First-principles data

an optimally tuned hybrid with spin-orbit coupling run on Al4 O7 Sr1 (space group No. 15) finished: calculated energy gap = 7.49 eV [measured: Al4 O7 Sr1 (C2/c): optical gap 5.11 eV (powder, doped with 15% Dy3+, combustion synthesis, UV absorption)]
HSE run on BeAl2Po4 (space group I-4) finished: calculated energy gap = 1.61 eV